First-principles data

cubic Sc3GaO (Pm-3m) / PET-OMat-S (machine-learned potential) / isotropic aggregate VP: 6.431 km/s / polycrystalline shear wave velocity: 3.740 km/s / elastic Debye temperature θD: 484.1 K
cubic WAlF6 (Fm-3m) / MACE-MPA-0 (machine-learned potential) / isotropic aggregate VP: 6.037 km/s / polycrystalline shear wave velocity: 3.138 km/s / elastic Debye temperature θD: 421.1 K
monoclinic Th2NAsO (Cm) / PBEsol / isotropic aggregate VP: 4.902 km/s / polycrystalline shear wave velocity: 2.736 km/s / elastic Debye temperature θD: 337.5 K
monoclinic Hf7NbIn4 (Cm) / PBEsol (remark: doubtful: it relaxed to a cell whose proportions differ from the given one's by over 8%) / isotropic aggregate VP: 3.894 km/s / polycrystalline shear wave velocity: 2.014 km/s / elastic Debye temperature θD: 244.1 K
orthorhombic Al3PAs2 (Cmc2_1) / PBEsol / isotropic aggregate VP: 6.291 km/s / polycrystalline shear wave velocity: 3.485 km/s / elastic Debye temperature θD: 412.6 K